First-principles data

Formula  Symmetry  Functional  Result
Ac2BiI2  R-3m  rev-vdW-DF2  cell volume (hexagonal axes) 646.8 Å³; number of formula units Z 3
CrPd2  Immm  DFT-r2SCAN  conventional cell volume (6 atoms) 88.14 Å³